r²SCAN predicts that magnesium fluoride (space group No. 60) (at 300 K) has a median free path (heat carriers) of 19 nm, a median speed (heat carriers) of 3.4 km/s and a median lifetime (heat carriers) of 5.4 ps. r2SCAN+U+rVV10 predicts that Fr2VCl5F (space group No. 107) has an electron mass (in the ab plane) of 27 m_e and an electron mass (along c) of 13 m_e. r²SCAN gives the (001) Ca2Cu6P5 surface (space group No. 139) (a half-occupied layer of P termination above Ca) a work function of 3.90 eV. r2SCAN+rVV10 predicts that Bi2GeTe4 (space group No. 166) has a layer electron affinity of 4.12 eV, a layer thickness between outermost nuclei of 11.00 Å, a layer strain when freed of -0.3 %, a layer spacing in the crystal of 13.97 Å and a shortest contact between layers of 3.92 Å. r²SCAN gives BaAgIn4 (space group No. 63) a states at the Fermi level of 0.32 per eV per atom. LDA predicts that HfTi2SiC4 (space group No. 156) has a volume of 12.6 Å³/atom. r²SCAN gives Pd4Pt4Zn (space group I4/mmm) a shear modulus of 62.9 GPa, a Young's modulus of 172 GPa, a Poisson ratio of 0.37, a density of 15.7 g/cm³, a hydrostatic bulk modulus of 216 GPa and a universal anisotropy index of 0.87. r2SCAN+rVV10 predicts that non-crystalline Zr0.53Ta0.35Y0.12O2.115 (remark: a learned potential made the glass; this method failed its lab check; its conductivities tend to be low) has a Allen-Feldman thermal conductivity at 300 K of 0.861 W/(m K) and a thermal diffusivity at 300 K of 0.361 mm²/s. r²SCAN predicts that CaMgSnF6 (space group No. 149) has a quadrupole coupling size (Mg) of 1.41 MHz, a highest NQR line (Mg) of 0.424 MHz, a field gradient Vzz (Sn) of -0.022 ×10²¹ V/m², a field gradient's asymmetry (Sn) of 0.00, a field gradient Vzz (F) of 3.91 ×10²¹ V/m² and a field gradient's asymmetry (F) of 0.86. r2SCAN+rVV10 gives PaAsSe (space group No. 129) a bulk modulus of 94 GPa. r²SCAN predicts that Y3Ir9Sn3Si2 (space group P-62m) has a states at the Fermi level per eV per atom of its element (Y 4d) of 0.22, a states at the Fermi level per eV per atom of its element (Ir 5d) of 0.27, a states at the Fermi level per eV per atom of its element (Sn 5s) of 0.042, a states at the Fermi level per eV per atom of its element (Sn 5p) of 0.13 and a states at the Fermi level per eV per atom of its element (Si 3p) of 0.11. PET-OMAD-S (machine-learned potential) gives the (110) ordered Hf0.5Zr0.5Ge surface (space group No. 26) (9.4 Å film) a surface energy of 1.81 J/m2. r²SCAN predicts that Y3Mg3Ir2Pd (space group No. 189) has an absorption of a small sphere in water (400 to 700 nm) of 17 μm²/μm³ and an absorption of a small sphere in water (700 to 1350 nm) of 4.5 μm²/μm³. WC predicts that Sr4CaSnS6 (space group No. 12) (remark: doubtful) has a hole mass (harmonic mean over directions) of 2.242 m_e. r2SCAN+rVV10 gives C4H4BrCuO4PS (space group No. 14) a mean spins with what they induce (Cu) of 1 μB. r²SCAN predicts that AlTi4Se4S4 (space group F-43m) has a formation energy of -1.41 eV/atom.